{"formula": "zinc-blende BeS", "sg": "F-43m", "xc": "PBEsol, with HSE06's band energies", "percentage of n-type resistivity due to acoustic-phonon scattering, rounded to the nearest 5% [%]": 20, "electron transport lifetime τtr [fs]": 120, "best-axis electron mobility from a full-matrix-element calculation [cm2/V·s]": 590, "magnitude of the Seebeck coefficient at an electron concentration of 10¹⁸ cm⁻³ in that model [μV/K]": 420, "conduction-band density-of-states mass from the HSE06 band structure [m_e]": 0.82, "acoustic scattering fraction of the p-type resistivity ρac/ρ (nearest 5%) [%]": 25}